Simulation summary

hexagonal TiMoC2 in #194 by r2SCAN meta-GGA => volume 10.1 Å³ per atom
MgTi2Ga2 in P4/mbm by r2SCAN meta-GGA => plasma energy ħω_p 1.56 eV, rms electron group velocity at EF 2.18 ×10⁵ m/s, ρ·λ 47.3 ×10⁻¹⁶ Ω m², plasma frequency along the direction where it is lowest 1.48 eV, largest intraband plasma frequency 1.60 eV, ρ0λ along the best axis 43.9 ×10⁻¹⁶ Ω m²